{"compound": "Ti2Sn2S7Se", "space_group": "P3m1", "method": "rev-vdW-DF2", "volume of the conventional unit cell [Å³]": 257.0, "number of atoms in the cell": 12}
{"compound": "Cr3Pt4Ga", "space_group": "#123", "method": "r²SCAN", "volume of the unit cell (Z = 1) [Å³]": 116.2, "volume per atom [Å³]": 14.52}
{"compound": "NiCu3Al4", "space_group": "#65", "method": "r²SCAN", "unit cell volume (Z = 2) [Å³]": 200.7, "volume per atom [Å³]": 12.54}
{"compound": "ordered GeSe0.75S0.25", "space_group": "#160", "method": "rVV10", "volume of the conventional unit cell (hexagonal axes) [Å³]": 577.2, "number of atoms in the cell": 24, "volume per atom [Å³]": 24.05}
{"compound": "VWMoPd", "space_group": "I4mm", "method": "GGA-PBEsol", "cell volume V (32 atoms) [Å³]": 469.7}
{"compound": "BeSiO3", "space_group": "#72", "method": "r²SCAN", "unit cell volume [Å³]": 420.8, "number of formula units Z": 8, "volume per atom [Å³]": 10.52}
{"compound": "Hg4ZnS2Te3", "space_group": "#160", "method": "PET-OMat-S (machine-learned potential)", "cell volume V (hexagonal axes) [Å³]": 940.7, "number of formula units Z": 3, "volume per atom [Å³]": 31.36}
{"compound": "Sr2MgAg4Ga3", "space_group": "P-4m2", "method": "r²SCAN", "volume of the unit cell [Å³]": 224.0, "number of formula units Z": 1}
{"compound": "K3AgBr2", "space_group": "I4/mmm", "method": "HSE", "unit cell volume [Å³]": 473.9, "number of formula units Z": 2}
{"compound": "Tl3Mn2Br2Cl5", "space_group": "I4/mmm", "method": "r2SCAN+U+rVV10", "volume of the conventional unit cell [Å³]": 653.8, "number of atoms in the cell": 24}
{"compound": "Nb3Bi", "space_group": "#223", "method": "GGA-PBEsol", "volume of the conventional unit cell (Z = 2) [Å³]": 149.4}
{"compound": "rutile-type RuO2", "method": "PET-OMAD-S (machine-learned potential)", "unit cell volume (6 atoms) [Å³]": 61.75, "volume per atom [Å³]": 10.29}
{"compound": "Hf3TaC2N2", "space_group": "#65", "method": "PET-OMat-S (machine-learned potential)", "volume of the conventional unit cell (16 atoms) [Å³]": 188.8}
{"compound": "RbSr2AsBr2", "space_group": "#187", "method": "r²SCAN", "volume of the unit cell [Å³]": 213.3, "number of atoms in the cell": 6}
{"compound": "CaY2InO", "space_group": "#123", "method": "OFR2", "volume of the conventional unit cell [Å³]": 107.4, "number of formula units Z": 1}
{"compound": "RbB2F7", "space_group": "#5", "method": "r2SCAN+rVV10", "volume of the conventional unit cell (Z = 2) [Å³]": 267.4}
{"compound": "rock-salt TaC", "space_group": "#225", "method": "HSE03+SOC", "unit-cell volume [Å³]": 88.09, "number of formula units Z": 4}
{"compound": "SrPb2BaHF7", "space_group": "#38", "method": "GGA-PBEsol", "unit-cell volume [Å³]": 414.2, "number of formula units Z": 2}
{"compound": "C4H12Co2N2O8P2", "space_group": "#2", "method": "r2SCAN+U+rVV10", "cell volume (60 atoms) [Å³]": 523.8, "volume per atom [Å³]": 8.730}
{"compound": "Hf2CN", "space_group": "#166", "method": "PET-MAD-S 1.6 (machine-learned potential)", "unit cell volume (hexagonal axes) [Å³]": 145.1, "number of atoms in the cell": 12}
{"compound": "Co5B3O9F", "space_group": "#8", "method": "PBE+U", "cell volume V (36 atoms) [Å³]": 367.2}
{"compound": "Rb3HgF6", "space_group": "#14", "method": "r²SCAN", "cell volume [Å³]": 411.8, "number of formula units Z": 2}
{"compound": "ScBiO2I2", "space_group": "#99", "method": "HSE06+D3(BJ)", "unit cell volume [Å³]": 129.2, "number of atoms in the cell": 6}
{"compound": "sulvanite Cu3VS4", "space_group": "P-43m", "method": "PET-OMat-S (machine-learned potential)", "conventional cell volume (Z = 1) [Å³]": 158.6}
{"compound": "SrGeN2", "space_group": "C2/c", "method": "r²SCAN", "unit cell volume (32 atoms) [Å³]": 519.0}
{"compound": "Sr2ScBiO6", "space_group": "#148", "method": "r²SCAN", "cell volume (hexagonal axes) [Å³]": 415.1, "number of atoms in the cell": 30, "volume per atom [Å³]": 13.84}
{"compound": "InY4Zn2Al", "space_group": "#166", "method": "GGA-PBEsol", "unit-cell volume (hexagonal axes) [Å³]": 554.5, "number of formula units Z": 3}
{"compound": "K3NaSn3Se8", "space_group": "#125", "method": "r2SCAN0", "unit cell volume [Å³]": 928.2, "number of formula units Z": 2}
{"compound": "ZrNb2SnH6", "space_group": "#139", "method": "r²SCAN", "volume of the unit cell [Å³]": 395.6, "number of formula units Z": 4, "volume per atom [Å³]": 9.890}
{"compound": "Ba3ZnIn4", "space_group": "#59", "method": "r²SCAN", "unit cell volume [Å³]": 557.6, "number of formula units Z": 2}
{"compound": "NbWIr6", "space_group": "#123", "method": "r²SCAN", "unit cell volume [Å³]": 117.3, "number of atoms in the cell": 8}
{"compound": "Ag8Hg3HfSn3TcTe8Se8", "space_group": "#5", "method": "r2SCAN+rVV10", "cell volume V [Å³]": 1908, "number of atoms in the cell": 64}